compound, symmetry, system, functional, remark, result
silicon(IV) fluoride, I-43m, P = 4 GPa, rVV10, -, lowest Γ-point phonon frequency excluding acoustic modes (imaginary reported as negative) 182.3 1/cm
Be2Ge2As3P, C2, electron carriers, HSE06 + SOC, -, "Seebeck coefficient (1e+18 cm⁻³ doping, 900 K) -610 μV K⁻¹; Seebeck coefficient (1e+19 cm⁻³ doping, 900 K) -415 μV K⁻¹; Seebeck coefficient (1e+20 cm⁻³ doping, 900 K) -233 μV K⁻¹; Seebeck coefficient (1e+21 cm⁻³ doping, 900 K) -118 μV K⁻¹"
LiEu2Si3, C2/m, -, DFT (r2SCAN), -, N(EF) 0.54 per eV per atom
lithium hexafluoroarsenate(V), C2/m, -, DFT (r2SCAN), -, electron effective mass 1.15 mₑ
MgZnSe2, R3m, -, r²SCAN+rVV10, -, dω/dP of the highest-frequency phonon 8.1 cm-1/GPa; −∂ln ν/∂ln V for the topmost phonon mode 1.57; min. Grüneisen γ (modes ≥ 50 cm-1) -1.9; K 58 GPa
Ba2CrO5, C2/m, -, DFT (r2SCAN), has imaginary modes, "most negative phonon frequency -16 1/cm; maximum phonon frequency 977 1/cm; ωLO,max at Γ 976 1/cm"
K2BaZn2S4, C2/m, -, r²SCAN+rVV10 shifted to the HSE06 gap, -, 589 nm index of refraction with vibration direction nearly normal to (001) 2.06; nb(589 nm) 2.11; refractive index for 589 nm light polarised at an angle of 7° to the a-axis 2.13
CoAl(110) on ZrO2(110) (polar orthorhombic hafnia structure), -, -, r²SCAN+rVV10 with HSE06 band edges, -, barrier height ΦBn 1.97 eV
Mg5Ni2Ga12, Cmmm, -, DFT (r2SCAN), -, reflectivity at 450 nm 70 %; reflectivity at 550 nm 72 %; reflectivity at 633 nm 72 %; reflectivity at 650 nm 71 %
Al2PuCl8, C2/c, -, r²SCAN+rVV10, -, average volume per atom 27.3 Å3/atom
Sc5RhPt4, P4/mmm, -, DFT (r2SCAN), -, Sc 3d partial density of states at the Fermi level per eV per Sc atom 0.43; Rh 4d partial density of states at the Fermi level per eV per Rh atom 0.44; Pt 5d partial density of states at the Fermi level per eV per Pt atom 0.23
CaNi2(O2)(PO4)2, C2/m, -, r²SCAN+U, the magnetic order is undecided, μ_0M_s 0.28 T; unsigned degree of spin polarisation at EF 100 %; magnetic energy difference ΔE = E_other − EFM (lowest-energy other order) 0.0 meV per magnetic atom
U3Pt4, R-3, -, DFT (r2SCAN), -, resistivity–mean free path product along the worst axis 24.6 ×10⁻¹⁶ Ω m²; transport spin polarization -48 %
MgSnO3, R32, -, DD-r²SCANH with spin-orbit coupling, -, offset of the lowest direct gap above the band gap computed with DD-r²SCANH 0.08 eV
Ba2CaZn3O3S3, R3, "biaxial ε∥ = -1.5%, (0001) plane", MS1, -, E_strain 2.148 meV atom⁻¹; average of the two in-plane principal stresses (tension taken as positive) -1.913 GPa
LaAu2Sn, P6_3/mmc, -, DFT (r2SCAN), -, average volume per atom 24.2 Å3/atom